Calculated properties

We ran PET-OMAD-S (machine-learned potential) on InB3P4 (I-42m) and found that its Voigt–Reuss–Hill shear modulus is 83.87 GPa, its Young's modulus (Voigt–Reuss–Hill average) is 206.8 GPa, its single-crystal elastic constant C11 is 217.7 GPa, its single-crystal elastic constant C12 is 81.62 GPa, its single-crystal elastic constant C13 is 87.90 GPa and its single-crystal elastic constant C33 is 210.6 GPa. We ran DFT-r2SCAN on GeHLaNi (No. 129) and found that its calculated density is 6.83 g/cc, its E_compound − E_competing phases is -32 meV/atom, its atomization energy per atom is 4.45 eV atom⁻¹ and its density of states at the Fermi energy is 0.58 per eV per atom. When yttrium silver sulfide (YAgS2) (No. 109) is calculated with DFT-r2SCAN, the E_form is -1.55 eV atom⁻¹. When Ta2HfC3 (I4/mmm) is calculated with MACE-MPA-0 (machine-learned potential), the compression modulus is 343 GPa. Experiment gives GaInO3 (β-Ga2O3 type, C2/m) a band gap of 3.3 eV (approximate). We ran DFT-HSE06 on hexagonal GaInO3 (No. 194) and found that its calculated smallest direct band-gap energy Eg,dir is 3.54 eV, its calculated density is 6.73 g/cc and its E_compound − E_competing phases is 0 meV/atom. Experiment gives AlP (F-43m) a Debye temperature of 687 K (300 K). When zinc-blende aluminum monophosphide (No. 216) is calculated with DFT-PBE, the Poisson's ratio (Hill) is 0.261, the polycrystalline P-wave velocity is 7.952 km/s, the isotropic aggregate VS is 4.525 km/s and the Debye temperature from elastic constants is 544.0 K. We ran PBE+D3(BJ) on a 2D sheet of Cu2S2Se2W (No. 3) (2-layer stack) and found that its energy of cleavage is 0.40 J m-2. When MoTaW2 (P4/mmm) is calculated with DFT-PBEsol, the volume per atom is 16.0 A^3/atom. We ran DFT-r2SCAN on AsInMnSe (No. 160) and found that its highest magnetic moment on any atom is 4.28 Bohr magnetons, its magnetisation μ0M is 0.00 T and its lowest energy among non-FM spin configurations, referenced to FM is -60 meV per magnetic atom. We ran r2SCAN+rVV10 on beryllium gallium selenide (BeGa2Se4) (No. 82) and found that its net magnetic moment μ is 0.00 μB/atom. We ran DFT-r2SCAN on vanadium rhenium oxide (VReO6) (No. 1) and found that its E_compound − E_competing phases is 21 meV/atom. When rubidium silver bismuth oxide (RbAgBi2O4) (No. 12) is calculated with r2SCAN, of the electrons alone, at long wavelengths, the refractive index (RI) is 2.077 and the birefringence is 0.441. When a 2D sheet of BrINbO (No. 5) (1 layer thick) is calculated with MACE-MPA-0+D3(BJ) (machine-learned potential), the energy of cleavage is 0.25 J m-2. We ran DFT-HSE06 on MgZrO3 (R3c) and found that its calculated Eg is 6.46 eV. We ran r2SCAN+rVV10 on rock-salt indium(II) telluride and found that its lowest principal plasma energy is 6.80 eV, its flat-surface solar absorptance is 38 %, its −ε1/ε2 at 633 nm is 0.00, its optical reflectance for 633 nm light is 29 %, its T_vis (daylight, 10 nm thick film) is 29 % and its variation of reflectance R with polarisation at 633 nm is 0 points. We ran DFT-PBEsol on Al3AsIn2P4 (No. 160) (in the unit cell of Ga2Al3P4As) and found that its εs is 11.2. We ran DFT-r2SCAN on calcite-type scandium orthoborate and found that its calculated Eg is 4.81 eV. We ran DFT-r2SCAN on B2 ruthenium monosilicide and found that its intrinsic resistivity at 300 K is 4.7 uOhm cm. We ran PET-OMAD-S+D3(BJ) (machine-learned potential) on a 2D sheet of CdCl2 (cadmium dichloride) (bilayer, one layer rotated by 180°, Cl directly above Cl) and found that its bilayer binding energy is 0.168 J m-2. When Ta2O3(C2O4)2 (Cmmm) is calculated with r2SCAN+D4, the calculated density is 3.98 g/cc and the E_compound − E_competing phases is 131 meV/atom. When B2Be2CY (No. 139) is calculated with DFT-PBEsol, the net magnetic moment μ is 0.00 μB/atom. When AlBO6Sc2 (No. 11) is calculated with DFT-r2SCAN, the calculated density is 3.32 g/cc and the atomization energy per atom is 6.87 eV atom⁻¹. When PdPtS2Te2 (No. 6) ((001)-plane biaxial strain: -1.6%) is calculated with rev-vdW-DF2, the volume per atom is 20.3 A^3/atom. We ran a learned potential, Reuss's bound at 300 K, on a structure that the potential relaxed and DFT didn't on Ca3Au4Zn2Ga5 (Immm) and found that its Reuss-averaged bulk modulus BR at 300 K (ML potential) is 73 GPa. We ran PBE+D3(BJ) on α-zirconium nitride iodide and found that its calculated Eg is 1.25 eV. When WSe2 grown in a hydrogen ambient (10^−3.5 bar, 1100 °C, anion share 0.3) with Ta at a doping level of 10^20.65 cm⁻³ and given a post-growth anneal at 425 °C is calculated with HSE06 with charged-cell correction, the acceptor ionization energy EA is 0.151 eV. We ran SevenNet-l3i5+D3(BJ) (machine-learned potential) on a 2D sheet of SbScSe2Te (No. 160) (2-layer stack) and found that its energy of cleavage is 0.41 J m-2. When tantalum molybdenum carbide (TaMoC2) (No. 194) is calculated with DFT-PBE, the net magnetic moment μ is 0.00 μB/atom. As measured, unstrained IrO2 (rutile, P42/mnm) has a resistivity of 49 μΩ cm (300 K). We ran DFT-PBEsol on IrO2 (iridium(IV) oxide) (No. 136) (+2.4% (001) biaxial strain, out-of-plane dimension fixed) and found that its intrinsic resistivity at 300 K is 9.7 uOhm cm. When scandium molybdenum nitride (ScMo2N4) (No. 58) is calculated with DFT-r2SCAN, the calculated density is 6.15 g/cc, the atomization energy per atom is 5.94 eV atom⁻¹ and the density of states at the Fermi energy is 0.28 per eV per atom. When NaZnBi intermetallic (No. 194) is calculated with DFT-r2SCAN, the calculated density is 5.88 g/cc, the E_compound − E_competing phases is 24 meV/atom and the density of states at the Fermi energy is 0.013 per eV per atom. We ran DFT-r2SCAN on actinium magnesium tin oxide (Ac2MgSnO6) (No. 148) and found that its maximum eigenvalue of the hole effective-mass tensor is 2.47 m_0, its separation ΔE between the top valence band and the next lower band at the hole band edge is 0.27 eV, its smallest splitting between the lowest and next conduction bands near the conduction band minimum is 0.73 eV, its minimum splitting between the top two valence bands near the VBM is 0.08 eV, its absolute CBM offset between spin channels is 0.00 eV and its splitting between the spin-up and spin-down valence band maxima is 0.00 eV.